Computed values

trigonal Nb2C (niobium carbide) [P-3m1] by DFT-r2SCAN -> ρ_calc 7.75 g/cm³, formation energy with respect to competing phases 11 meV per atom, E_coh 7.39 eV atom⁻¹, D(E_F) 0.28 per eV per atom; vs experiment: density = 7.85 g/cm³ (Mo2C type, x-ray); Nb2C (hexagonal, P63/mmc): cohesive energy = 8.1 eV per atom (atomization energy from thermochemical data at 298 K)
mcbirneyite (V2Cu3O8), at 300 K by DFT-r2SCAN -> lattice thermal conductivity along the a axis within a single 100 nm grain 3.7 W/mK, lattice thermal conductivity along the b axis within a single 100 nm grain 2.2 W/mK, c-axis κ_ph within one 100 nm crystallite 3.3 W/mK